First-principles data

Ga₂SSe (No. 186) | r2SCAN | cell volume 192.8 Å³ | number of formula units Z 2 | volume per atom 24.10 Å³
copper gallium silicide (CuGaSi) (No. 215) | PBE | cell volume 196.1 Å³ | number of atoms in the cell 12
anatase-type O₂Sn (No. 141) | SevenNet-0 (machine-learned potential) | cell volume (Z = 4) 170.9 Å³ | volume per atom 14.24 Å³
galena (PbS) (Fm-3m) | r2SCAN | cell volume (Z = 4) 212.6 Å³
CSnZr₂ MAX phase (No. 194) | LDA | cell volume (8 atoms) 137.5 Å³ | volume per atom 17.19 Å³
indium gallium aluminum antimonide (InGaAl₃Sb₅) (No. 160) | PBEsol | cell volume (hexagonal axes, 30 atoms) 902.8 Å³ | volume per atom 30.09 Å³
Li4Sr3La5O12 (Pm) | r2SCAN+rVV10 | cell volume (Z = 1) 328.1 Å³
C₂PbSi₂Sn (No. 156) | PET-OMAD-S (machine-learned potential) | cell volume 103.8 Å³ | number of formula units Z 1 | volume per atom 17.29 Å³